[DFT-r2SCAN] Gd2CBr (space group P6_3/mmc): E_above_hull = 0.0 meV/atom, atomisation energy per atom = 5.37 eV atom⁻¹, electronic DOS g(E_F) = 0.25 per eV per atom, γ_band = 2.36 mJ/(mol K²), mass per unit volume = 7.82 g/cc
[r²SCAN+U] Ag3FeO4 (space group I-42m): E_above_hull = 211 meV/atom, electronic DOS g(E_F) = 0.49 per eV per atom, γ_band = 9.20 mJ/(mol K²), mass per unit volume = 6.27 g/cc
[DFT-r2SCAN] CaCo2ZnGe2 (space group P-3m1): E_above_hull = 49 meV/atom, atomisation energy per atom = 3.76 eV atom⁻¹, electronic DOS g(E_F) = 0.36 per eV per atom, γ_band = 5.10 mJ/(mol K²), mass per unit volume = 6.33 g/cc
[DFT-r2SCAN] TlMo6S8 (space group R-3): E_above_hull = 35 meV/atom, atomisation energy per atom = 4.74 eV atom⁻¹, electronic DOS g(E_F) = 0.67 per eV per atom, γ_band = 23.9 mJ/(mol K²), mass per unit volume = 5.86 g/cc, heat of formation with spin-orbit effects included = -0.760 eV atom⁻¹
[DFT-r2SCAN] SrCu2Au4 (space group I4/mmm): E_above_hull = 75 meV/atom, atomisation energy per atom = 3.64 eV atom⁻¹, electronic DOS g(E_F) = 0.36 per eV per atom, γ_band = 5.95 mJ/(mol K²), mass per unit volume = 12.89 g/cc, heat of formation with spin-orbit effects included = -0.313 eV atom⁻¹
[DFT-r2SCAN] LaMgNi2As2 (space group P-3m1): E_above_hull = 37 meV/atom, atomisation energy per atom = 4.30 eV atom⁻¹, electronic DOS g(E_F) = 0.48 per eV per atom, γ_band = 6.84 mJ/(mol K²), mass per unit volume = 6.88 g/cc
[DFT-r2SCAN] CsPtUO6 (space group Imma): E_above_hull = 46 meV/atom, atomisation energy per atom = 5.23 eV atom⁻¹, electronic DOS g(E_F) = 0.37 per eV per atom, γ_band = 7.74 mJ/(mol K²), mass per unit volume = 7.28 g/cc, heat of formation with spin-orbit effects included = -2.074 eV atom⁻¹
[DFT-r2SCAN] Sc6As2PTe3 (space group C2/m): E_above_hull = 37 meV/atom, atomisation energy per atom = 4.88 eV atom⁻¹, electronic DOS g(E_F) = 0.42 per eV per atom, γ_band = 11.8 mJ/(mol K²), mass per unit volume = 5.10 g/cc, heat of formation with spin-orbit effects included = -1.529 eV atom⁻¹
[DFT-r2SCAN] Mg2Ni5Si4 (space group Fmmm): E_above_hull = 91 meV/atom, atomisation energy per atom = 4.51 eV atom⁻¹, electronic DOS g(E_F) = 0.39 per eV per atom, γ_band = 10.1 mJ/(mol K²), mass per unit volume = 5.05 g/cc
[DFT-r2SCAN] VPd6Au (space group P4/mmm): E_above_hull = 0.0 meV/atom, atomisation energy per atom = 4.29 eV atom⁻¹, electronic DOS g(E_F) = 0.99 per eV per atom, γ_band = 18.64 mJ/(mol K²), mass per unit volume = 12.28 g/cc, heat of formation with spin-orbit effects included = -0.205 eV atom⁻¹
[DFT-r2SCAN] LaAuGe (space group P-6m2): E_above_hull = 29 meV/atom, atomisation energy per atom = 4.69 eV atom⁻¹, electronic DOS g(E_F) = 0.61 per eV per atom, γ_band = 4.32 mJ/(mol K²), mass per unit volume = 9.37 g/cc, heat of formation with spin-orbit effects included = -0.973 eV atom⁻¹
[DFT-r2SCAN] Fe2WSi (space group P4/mmm): E_above_hull = 163 meV/atom, atomisation energy per atom = 5.54 eV atom⁻¹, electronic DOS g(E_F) = 0.25 per eV per atom, γ_band = 2.36 mJ/(mol K²), mass per unit volume = 10.9 g/cc, heat of formation with spin-orbit effects included = -0.038 eV atom⁻¹
[DFT-r2SCAN] Pb2AlSnS5 (space group Cmc2_1): E_above_hull = 55 meV/atom, atomisation energy per atom = 3.78 eV atom⁻¹, electronic DOS g(E_F) = 0.27 per eV per atom, γ_band = 5.76 mJ/(mol K²), mass per unit volume = 5.62 g/cc, heat of formation with spin-orbit effects included = -0.692 eV atom⁻¹
[DFT-r2SCAN] Ru2AlSn (space group Fm-3m): E_above_hull = 4 meV/atom, atomisation energy per atom = 5.28 eV atom⁻¹, electronic DOS g(E_F) = 0.31 per eV per atom, γ_band = 2.92 mJ/(mol K²), mass per unit volume = 9.76 g/cc, heat of formation with spin-orbit effects included = -0.411 eV atom⁻¹
[DFT-r2SCAN] Mg2Pt5Ga (space group Pbam): E_above_hull = 0.0 meV/atom, atomisation energy per atom = 5.13 eV atom⁻¹, electronic DOS g(E_F) = 0.38 per eV per atom, γ_band = 7.12 mJ/(mol K²), mass per unit volume = 15.13 g/cc, heat of formation with spin-orbit effects included = -0.755 eV atom⁻¹
[DFT-r2SCAN] RaNb5O8 (space group P4/m): E_above_hull = 0.0 meV/atom, atomisation energy per atom = 6.72 eV atom⁻¹, electronic DOS g(E_F) = 0.14 per eV per atom, γ_band = 4.5 mJ/(mol K²), mass per unit volume = 7.41 g/cc, heat of formation with spin-orbit effects included = -2.695 eV atom⁻¹